formula; symmetry; system; functional; remark; result
monoclinic Ga2O3; -; complex formed by Ga-site Si and Ga-site In (Si_Ga–In_Ga); HSE06; -; "binding energy (energy cost of separating the pair) for Fermi level at the host's own trapped hole's level 0.08 eV; binding energy (energy cost of separating the pair) for EF at midgap 0.08 eV; binding energy (energy cost of separating the pair) for EF at the CBM 0.08 eV; binding energy (energy cost of separating the pair) for neutral defects 0.08 eV"
α-quartz SiO2; P3221; N on O's site next to interstitial Na; PBE0; -; "binding energy (energy cost of separating the pair) for N_O^{0} + Na_i^{+1} → (N_O–Na_i)^{+1} 0.19 eV; binding energy (energy cost of separating the pair) for N_O^{-1} + Na_i^{+1} → (N_O–Na_i)^{0} 1.38 eV"
4H-SiC; -; complex formed by F at an interstitial site and a Si vacancy (F_i–V_Si); HSE06; "v_Si–F_i can rearrange into a lower defect; v_Si(-4) may not be converged; v_Si can rearrange into a lower defect"; binding energy (energy cost of separating the pair) for EF at the CBM 1.24 eV
diamond cubic Si; -; complex formed by S on a lattice site and Pt on a lattice site (S_Si–Pt_Si); r2SCAN; -; "binding energy (energy cost of separating the pair) for Pt_Si^{0} + S_Si^{+2} → (Pt_Si–S_Si)^{+2} 1.23 eV; binding energy (energy cost of separating the pair) for Pt_Si^{0} + S_Si^{+1} → (Pt_Si–S_Si)^{+1} 1.33 eV; binding energy (energy cost of separating the pair) for Pt_Si^{-1} + S_Si^{+1} → (Pt_Si–S_Si)^{0} 1.46 eV"
α-Al2O3; R-3c; Ga on Al's site next to interstitial O; HSE06; "some electrons of Ga_Al–O_i(-4) may be the host's own; Ga_Al–O_i(-4) may not be converged; some electrons of Ga_Al(-2) may be the host's own"; binding energy (energy cost of separating the pair) for Ga_Al^{-2} + O_i^{-2} → (Ga_Al–O_i)^{-4} 0.05 eV
HfZrO4; Pc; Al on Zr's site next to La on Hf's site, an ordered alloy; HSE06; the host may rearrange around Al_Zr–La_Hf(0); binding energy (energy cost of separating the pair) for neutral defects 1.42 eV
wurtzite GaN; P6_3mc; complex formed by a N interstitial and N-site S (N_i–S_N); HSE06; -; "binding energy (energy cost of separating the pair) for S_N^{+1} + N_i^{0} → (S_N–N_i)^{+1} -0.83 eV; binding energy (energy cost of separating the pair) for S_N^{+1} + N_i^{-1} → (S_N–N_i)^{0} 0.67 eV"
wurtzite ZnO; P6_3mc; complex formed by H at an interstitial site and O-site N (H_i–N_O); HSE06; "N_O–H_i(+4) may not be converged; the host may rearrange around N_O(+3)"; binding energy (energy cost of separating the pair) for EF at the VBM -1.03 eV
zinc-blende Si0.5Ge0.5; F-43m; complex formed by Si-site C and Si-site C (C_Si–C_Si), an ordered alloy; HSE06; "C_Si–C_Si can rearrange into a lower defect; C_Si(0) can rearrange into a lower defect"; binding energy (energy cost of separating the pair) for C_Si^{0} + C_Si^{0} → (C_Si–C_Si)^{0} -0.18 eV
monoclinic InGaZnO4; P2/m; complex formed by an In vacancy and Zn-site Li (V_In–Li_Zn), an ordered alloy; r2SCAN; Li_Zn–v_In can rearrange into a lower defect; binding energy (energy cost of separating the pair) for Li_Zn^{-1} + V_In^{-2} → (Li_Zn–V_In)^{-3} -0.37 eV
bixbyite In2O3; -; complex formed by In-site Mo and O-site C (Mo_In–C_O); HSE06; "C_O–Mo_In(+6) has rearranged away from the named sites; C_O–Mo_In(+6) may not be converged; the host may rearrange around C_O–Mo_In(+6); the host may rearrange around C_O(+4); a level of C_O–Mo_In may be missing"; binding energy (energy cost of separating the pair) for C_O^{+4} + Mo_In^{+2} → (C_O–Mo_In)^{+6} -2.59 eV
h-BN; P6_3/mmc; complex formed by B-site Mg and B-site Be (Mg_B–Be_B); PBE0; the host may rearrange around Be_B–Mg_B(+1); binding energy (energy cost of separating the pair) for Be_B^{0} + Mg_B^{+1} → (Be_B–Mg_B)^{+1} 1.04 eV
baddeleyite-type HfO2; -; complex formed by Li at an interstitial site and Hf-site Lu (Li_i–Lu_Hf); r2SCAN; "some electrons of Lu_Hf–Li_i(-2) may be the host's own; some electrons of Li_i(-1) may be the host's own"; binding energy (energy cost of separating the pair) for Lu_Hf^{-1} + Li_i^{-1} → (Lu_Hf–Li_i)^{-2} -0.04 eV
wurtzite AlN; P63mc; C on N's site next to a vacancy of Al; PBE0; "C_N–v_Al(+4) can rearrange into a lower defect; C_N–v_Al(+4) may not be converged; C_N–v_Al can rearrange into a lower defect; v_Al can rearrange into a lower defect"; binding energy (energy cost of separating the pair) for C_N^{+3} + V_Al^{+1} → (C_N–V_Al)^{+4} 7.16 eV
α-CaF2; -; complex formed by H at an interstitial site and Ca-site La (H_i–La_Ca); r2SCAN; La_Ca–H_i(+2) is lower with its parts further apart; binding energy (energy cost of separating the pair) for La_Ca^{+1} + H_i^{+1} → (La_Ca–H_i)^{+2} -1.26 eV
zinc-blende GaP; -; complex formed by H at an interstitial site and H at an interstitial site (H_i–H_i); HSE06; -; binding energy (energy cost of separating the pair) for H_i^{-1} + H_i^{+1} → (H_i–H_i)^{0} 2.26 eV